Calculated properties

Crystal, Space group, Functional, Result
Rb₂CuGeCl₅, "Cmc2₁, No. 36", r2SCAN+rVV10, valence-band separation E_v1 − E_v2 0.00 eV
Y4GeSb2Se, P2/m, r2SCAN+rVV10, average QTAIM atomic volume of Y 16.5 Å³; average QTAIM atomic volume of Ge 35.9 Å³; average QTAIM atomic volume of Sb 40.5 Å³; average QTAIM atomic volume of Se 33.5 Å³